With DFT-r2SCAN, we obtain for antimony substituted for germanium or silicon at the interface between SiO$_{2}$ and the Si$_{0.75}$Ge$_{0.25}$(001) substrate (1.66 × 10¹⁴ atoms per square centimeter) (remark: energies inside the oxide are probably several eV too high; an idealized interface; this method failed its lab check) an energy at the Ge site in bulk Si$_{0.75}$Ge$_{0.25}$ relative to the main interface site of -0.13 eV, an energy at the Si site in bulk Si$_{0.75}$Ge$_{0.25}$ relative to the main interface site of -0.08 eV, an energy at the Si site in the sixth atomic layer of Si$_{0.75}$Ge$_{0.25}$ relative to the main interface site of 0.00 eV, a ΔE vs. main interface site (Si site, 3rd atomic layer of Si$_{0.75}$Ge$_{0.25}$) of 0.13 eV, a ΔE vs. main interface site (Ge site, 3rd atomic layer of Si$_{0.75}$Ge$_{0.25}$) of 0.00 eV and a relative energy when substituting for Si in the first Si$_{0.75}$Ge$_{0.25}$ atomic layer (main interface site = 0) of 2.00 eV.